When the (100) surface of Cu2CdGeTe2S2 (C2) is calculated with r²SCAN, the surface energy is 0.30 J/m².

When the (110) facet of cubic K2Sn2O3 is calculated with r²SCAN+rVV10, the surface energy is 0.67 J/m².

When the (001) facet of K2NaTlO3 (P2_1/c) (O termination above 2 K) is calculated with r²SCAN, the surface energy is 0.51 J/m².

When the (011) facet of Fe(TeO3)F (P2_1/c) (F termination above F and TeO) is calculated with r²SCAN+U, the surface energy is 0.63 J/m².

When the (101) facet of Ca4ZrPd5 (P4/mmm) (10.1 Å thin film) is calculated with PET-MAD-S 1.6 (machine-learned potential), the surface energy is 1.32 J/m².

When the (110) facet of TlIn3Se4 (I422) is calculated with r²SCAN+rVV10, the surface energy is 0.29 J/m².

We ran PET-OMat-S (machine-learned potential) on the (100) surface of MgSnN2 (Pna21) (14.8 Å film) and found that its surface energy is 1.51 J/m².

We ran r²SCAN+U+rVV10 on the (001) facet of Cu2(SeO2)(SeO4)2 (P1) and found that its surface energy is 0.21 J/m².

We ran r²SCAN on the (111) facet of V3Co20B6 (Fm-3m) (3 Co termination above 3 Co and 3 B) and found that its surface energy is 2.63 J/m².

When the (001) facet of NaSrBiO4 (P4_122) is calculated with r²SCAN, the surface energy is 0.61 J/m².

When the (211) facet of W2Re4B3 (Ima2) is calculated with r²SCAN+rVV10, the surface energy is 3.41 J/m².

We ran r²SCAN on the (01-15) facet of ZnMnSe2 (R3m) and found that its surface energy is 0.58 J/m².

When the (10-10) facet of LiCrO3 (R3c) is calculated with r²SCAN, the surface energy is 0.21 J/m².

We ran r²SCAN on the (001) facet of Hf4TaN4 (I4/m) and found that its surface energy is 1.78 J/m².

When the (010) facet of Pt2In3Al2 (Immm) is calculated with r²SCAN, the surface energy is 0.71 J/m².

When the (110) surface of Ag3Cu (P4/mmm) (4.0 Å film) is calculated with EAM (force field), the surface energy is 1.01 J/m².

When the (210) surface of BeZn2Si3As6 (Pna21) is calculated with r²SCAN (remark: may be polar), the surface energy is 0.75 J/m².

We ran r²SCAN on the (123) surface of MgHgSnSiP4 (I-4) (remark: may be polar) and found that its surface energy is 0.82 J/m².

We ran MACE-MPA-0 (machine-learned potential) on the (110) facet of Nb2CrRu (P4/mmm) (6.6 Å thin film) and found that its surface energy is 2.09 J/m².

When the (101) facet of HfPo2O6 (Immm) is calculated with r²SCAN, the surface energy is 0.65 J/m².

When the (001) surface of CsAlO(TeO3) (Pnma) is calculated with r²SCAN, the surface energy is 0.21 J/m².

When the (331) facet of MgGa6GeAs8 (F-43m) is calculated with r²SCAN, the surface energy is 0.80 J/m².

We ran r²SCAN+SOC on the (100) facet of Ca3Y (P4/nmm) (9.4 Å thin film) (remark: doubtful: it includes the strain energy of another functional's geometry) and found that its surface energy is 0.67 J/m².

When the (131) surface of Fe13Ge2 (P-1) is calculated with r²SCAN, the surface energy is 2.21 J/m².